LaSb₂O₄Br (space group P4/mmm) / PBEsol / unit-cell volume 134.6 Å³ / number of formula units Z 1 / volume per atom 16.83 Å³
CsHSe (space group P21/m) / PET-OMAD-S (machine-learned potential) / unit-cell volume 193.7 Å³ / number of atoms in the cell 6